Computed values

[DFT (r2SCAN)] Heusler LiNi2Ge: unit-cell volume (16 atoms) = 177.3 Å³, volume per atom = 11.08 Å³